amorphous Hf57Zr23Ta15Si5 oxide | r²SCAN+rVV10 (remark: a learned potential made the glass) | material density 8.097 g/cc | elastic modulus 135.911 GPa | average cation CN 6.286 | mean bond distance 2.084 Å | ΔEf -3.559 eV per atom
Hf₂CS in R3m | HSE | calculated energy gap 0.0 eV
Be3RuTi4 in Im-3m | PET-OMAD-S (machine-learned potential) | bulk modulus K 144 GPa
perovskite potassium magnesium trifluoride, conduction electrons | r²SCAN + SOC | Seebeck coefficient S at T = 900 K and doping concentration 1e+18 cm⁻³ -552 μV/K | Seebeck coefficient S at T = 900 K and doping concentration 1e+19 cm⁻³ -355 μV/K | Seebeck coefficient S at T = 900 K and doping concentration 1e+20 cm⁻³ -170 μV/K
lithium thioantimonate in Pmn2₁ | r²SCAN | electron band mass 1.10 m_0
calcium tellurate in Pbcn | r²SCAN | dω_max/dP 5.5 cm-1/GPa | Gruneisen parameter of the highest phonon mode 0.63 | smallest Gruneisen parameter of phonon modes at 50 cm-1 and above -1.2 | elastic bulk modulus 92 GPa
4H-SiC channel with a Si₀.₈Zn₀.₂O₁.₈ dielectric | r²SCAN (remark: a learned potential made the glass) | gate dielectric density 2.580 g/cc | electronic dielectric constant of the gate insulator 2.263
CaLa2O4 in Pnma, holes | HSE06 + SOC | Seebeck coefficient S at T = 300 K and doping concentration 1e+18 cm⁻³ 622 μV/K | Seebeck coefficient S at T = 300 K and doping concentration 1e+19 cm⁻³ 425 μV/K | Seebeck coefficient S at T = 300 K and doping concentration 1e+20 cm⁻³ 232 μV/K | Seebeck coefficient S at T = 300 K and doping concentration 1e+21 cm⁻³ 69 μV/K
Ca5Ga2As6 in Pbam | r²SCAN + SOC (remark: The undoped crystal's own electrons and holes change the coefficient by 10 μV/K or more up to 10¹⁹ per cm³ at 600 K and up to 10²⁰ at 900 K, and the second set's often at heavier doping and lower temperature too. Those values, of which some even have their sign reversed, hang on the gap, and on giving electrons and holes the same relaxation time. r2SCAN usually makes a gap too narrow. HSE06 gives these bands a gap of 0.69 eV) | carrier concentration n = p in the undoped material at 300 K 1.9e+16 cm⁻³ | carrier concentration n = p in the undoped material at 600 K 2.1e+18 cm⁻³ | carrier concentration n = p in the undoped material at 900 K 1.3e+19 cm⁻³
Pu₂LuO₄ in Fd3̄m | HSE | calculated minimum vertical gap between the valence and conduction bands 0.14 eV
Ag2CdGeTe3Se in Cm, at 300 K | r²SCAN+rVV10 | frequency below which phonons contribute 50% of κL 22 cm⁻¹ | frequency below which phonons contribute 90% of κL 81 cm⁻¹
manganese silicon telluride in P3̄1c | r²SCAN+rVV10 | electron band mass 0.44 m_0
beta-KSiH3 in Pnma, electrons | HSE06 + SOC | Seebeck coefficient S at T = 300 K and doping concentration 1e+18 cm⁻³ -466 μV/K | Seebeck coefficient S at T = 300 K and doping concentration 1e+19 cm⁻³ -274 μV/K | Seebeck coefficient S at T = 300 K and doping concentration 1e+20 cm⁻³ -132 μV/K | Seebeck coefficient S at T = 300 K and doping concentration 1e+21 cm⁻³ -82 μV/K
CuSiAsS in R3m | MACE-MPA-0 (machine-learned potential) | single-crystal elastic constant C44 26.41 GPa | highest Gamma-point phonon wavenumber of the calculated cell 440.7 cm⁻¹ | Poisson's ratio (Hill) 0.306 | polycrystalline longitudinal elastic wave velocity vl 5.014 km s⁻¹ | transverse wave speed cT in a polycrystalline solid 2.651 km s⁻¹ | Debye temperature (elastic) 328.2 K
Zr₅Te₆ in P3̄m1, point defect Hf(Zr) (site 4 of 4), sublattice concentration 1/15 | rev-vdW-DF2 (remark: doubtful: it includes the strain energy of another functional's geometry) | substitution energy 0.4 eV
Ru₂TaHf in P4/mmm | r²SCAN | formation energy -0.6 eV per atom